Calculated properties

crystal, space group, case, method, theoretical minimum direct energy gap [eV]
HfTiO4, P2/c, -, LAK, 3.521
yttrium oxytelluride, I4/mmm, -, HSE06, 3.123
HgCd4SeTe4, R3m, +1.5% biaxial strain in the (0001) plane, MN15, 1.486
arsenopyrite-type FeAsTe, -, -, HSE06, 1.602
Mg₃ZnO₄, Pm, -, DD-r²SCANH, 5.857
CsScS₂, P6₃/mmc, at 3 GPa, mTASK, 3.892
Cd2Mg2SeTe3, P3m1, -, HSE06, 2.021
perovskite bismuth indate, Pna2₁, +0.5% biaxial strain in the (010) plane, HSE06, 4.374